[r²SCAN shifted to the HSE06 gap] Na3UNp2N6 [C2/m]: refractive index at long wavelengths = 3.39, electronic permittivity = 11.5, refractive index at 589 nm = 2.25, birefringence at long wavelengths = 1.882, birefringence at 589 nm = 0.341, onset of direct absorption at 1 per μm = 0.79 eV
[HSE] TlPt₂Se₃ [P-3m1]: calculated least direct gap = 0.86 eV, calculated band gap with spin-orbit coupling = 0.46 eV
[HSE06+D3] TaOI₂ [C2/m], nanosheet, layer number N = 1: cleavage energy = 0.18 J/m²
[r²SCAN with HSE06 band edges] ordered MgSe₀.₂S₀.₈ [I4/mmm], Mg vacancy (V_Mg), at (0, 0, 0), Wyckoff 2a: transition level above valence band (-1/-2) = 1.10 eV, transition level below conduction band (-1/-2) = 2.41 eV
[PBEsol+DMFT] Heusler ZrPd₂In: calculated band gap = 0.00 eV [experimental value: band gap = 0 eV (Heusler, a metal, no gap)]
[r²SCAN] LaMg₅Sn₂ [Immm]: states at the Fermi level per eV per atom of its element (La 5d) = 1.15, states at the Fermi level per eV per atom of its element (La 4f) = 0.095, states at the Fermi level per eV per atom of its element (Sn 5s) = 0.043, states at the Fermi level per eV per atom of its element (Sn 5p) = 0.12
[r²SCAN] BaNi₉As₅ [P6₃/mmc], isolated Y solute atom (remark: it replaces Ba): heat of solution at saturation = 0.79 eV, change of volume = -5.6 Å³ per solute atom
[r²SCAN] RaSi₂O₅ [C2/c]: density-of-states mass of the electrons = 0.44 mₑ, density-of-states mass of the holes = 8.65 mₑ, electrons' least distance to the next band, among the states near their edge = 0.83 eV, electron mass in the lightest direction = 0.43 mₑ, electron mass in the heaviest direction = 0.46 mₑ, distance from the electrons' edge to the other spin's = 0.00 eV